DFT results

We ran r²SCAN on Gd₂CI [P6₃/mmc] and found that its Gd-site Vzz is 11.2 ×10²¹ V/m², its asymmetry parameter η of the Gd EFG tensor is 0.00, its Gd quadrupolar coupling constant CQ (absolute value) is 343 MHz, its highest NQR transition frequency for Gd is 171 MHz, its C-site Vzz is 0.49 ×10²¹ V/m² and its asymmetry parameter η of the C EFG tensor is 0.00. When Rb4AgPu3O12 [Im-3m] is calculated with r2SCAN shifted to the HSE06 gap, the α_dir(589 nm) is 0.00 per μm and the theoretical maximum power conversion efficiency of a 0.5 μm thick solar cell from direct absorption is 14.1 %. We ran r²SCAN on Ti₄Rh₃Zn intermetallic [P4/mmm] and found that its Ti 3d contribution to N(EF) in states per eV per Ti atom is 1.14, its Rh 4d contribution to N(EF) in states per eV per Rh atom is 0.41 and its Zn 3d contribution to N(EF) in states per eV per Zn atom is 0.015. We ran r2SCAN+rVV10 with HSE06 band edges on Ni(111) on In2O3(110) (bixbyite structure) and found that its electron injection barrier is -0.13 eV. When Ca₂Sc₂Sb₂O [I4/mmm] is calculated with r²SCAN, the logarithmic volume derivative of the magnetic moment is 1.45 and the bulk modulus of elasticity is 65.9 GPa. We ran r2SCAN with HSE06 band edges on the Si vacancy in BaGa₂Si₂O₈ [C2/c] (site 8f at 0.08 0.36 0.52, in the growth that favours it most) (remark: further charges may be stable) and found that its E_f(q = +2, EF = E_VBM) is 2.29 eV, its E_f(q = +1, EF = E_VBM) is 3.70 eV, its E_f(q = 0, EF = E_VBM) is 6.00 eV, its E_f(q = -1, EF = E_VBM) is 9.47 eV, its E_f(q = -2, EF = E_VBM) is 12.23 eV and its E_f(q = -3, EF = E_VBM) is 16.70 eV. When PdAg3Zn4 [Pmna] is calculated with r²SCAN, the Pd 4d contribution to N(EF) in states per eV per Pd atom is 0.17, the Ag 4d contribution to N(EF) in states per eV per Ag atom is 0.040 and the Zn 3d contribution to N(EF) in states per eV per Zn atom is 0.005. We ran r2SCAN0 on AlAsO₃ [R3̄] and found that its calculated min. direct gap is 6.92 eV, its ρ is 3.85 g/cc and its formation energy with respect to competing phases is -10 meV per atom. When SrLiCuO₂ (strontium lithium copper oxide) [P4̄m2] (2 + 2 superlattice) is calculated with optB88-vdW, the calculated Eg is 2.0 eV. When U₄Re₇Si₆ (uranium rhenium silicide) [Im3̄m] is calculated with r²SCAN, the phonon free energy Fph(50 K) is 37 meV per atom, the phonon free energy Fph(100 K) is 34 meV per atom, the phonon free energy Fph(200 K) is 18 meV per atom, the phonon free energy Fph(298 K) is -9 meV per atom, the phonon free energy Fph(600 K) is -132 meV per atom and the phonon free energy Fph(1000 K) is -355 meV per atom. When Ba₄Ir₂Ga₃ intermetallic [C2/m] is calculated with r²SCAN, the elastic constant C46 is -10.8 GPa. When the neutral Co vacancy (site 2 of 2) in VCo₄Al₅ intermetallic [P4/mmm] (40-atom cell) is calculated with HSE, the mean density of states in a window of roughly ±0.4 eV centred on EF is 0.281 states/eV per atom.